DFT results

Ba3O12Re2SrYb2 (Cm) | hybrid DFT (HSE06) | calculated band gap: 0.64 eV
orthorhombic SiS2 (Ibam) | r2SCAN+rVV10 | average on-site harmonic force constant for silicon: 324 N/m | average on-site harmonic force constant for sulfur: 186 N/m
junction between CdSe0.5S0.5 and AlAs0.1875P0.25Sb0.5625, (110) orientation, at the in-plane lattice constant of InP | HSE06 with spin–orbit coupling | valence band offset of CdSe0.5S0.5 with respect to AlAs0.1875P0.25Sb0.5625: -1.161 eV | calculated band gap Eg of CdSe0.5S0.5: 1.670 eV | calculated band gap Eg of AlAs0.1875P0.25Sb0.5625: 1.437 eV
CrMn3O6 (R-3) | r2SCAN+U | electric field gradient Vzz at Mn: 1.19 ×10²¹ V/m² | EFG asymmetry parameter η at the Mn site: 0.61 | Mn quadrupolar coupling magnitude: 9.46 MHz | highest Mn NQR frequency: 2.67 MHz
AlBr2I (C2/m) | HSE06+D3 | mean distance between the aluminum site and the 6 closest atoms: 2.578 Å
CsNdP4O12 (P21) | DFT (r2SCAN) | ε(0): 6.2
Ba6F34Mg11 (P-1) | DFT (r2SCAN) | average Ba Bader charge: 1.75 e | average Mg Bader charge: 1.79 e | average F Bader charge: -0.89 e
Ga3Ge3La10 (P-62m) | DFT (r2SCAN) | electric field gradient Vzz at Ga: 4.97 ×10²¹ V/m² | EFG asymmetry parameter η at the Ga site: 0.24 | Ga quadrupolar coupling magnitude: 20.5 MHz | highest Ga NQR frequency: 10.4 MHz | electric field gradient Vzz at Ge: 8.77 ×10²¹ V/m² | EFG asymmetry parameter η at the Ge site: 0.02
AlN, B on the N site | hybrid DFT (HSE06) | 0–0 transition energy for hole capture starting from charge state -1: 2.87 eV | relaxation energy E_rel (hole capture, initial charge -1): 0.77 eV | average phonon energy ⟨ħω⟩ for hole trapping at a defect of charge -1: 74 meV | Huang–Rhys factor (lower bound) for hole capture in the -1 charge state: 10.4 | classical barrier height Eb for nonradiative h⁺ capture at q = -1: 1.41 eV | peak emission energy Eem for hole capture at charge -1 (if radiative): 2.09 eV
AlGa2NO7 (Cm) | DFT-PBEsol | heat of formation: -1.56 eV/atom
film of K2PdCl4(111) on Si(100) | r2SCAN+rVV10 with HSE06 band edges | valence band offset of K2PdCl4 with respect to Si: -1.95 eV | conduction band offset of K2PdCl4 with respect to Si: -0.0185 eV
Mo2O4Zn (P-1) | r2SCAN+U | Néel temperature: 172 K | mean-field transition temperature TMF: 314 K | Curie–Weiss temperature: 200 K | width of the magnon spectrum: 135 meV | max. magnon speed: 4.5 km/s | slowest magnon speed: 3.3 km/s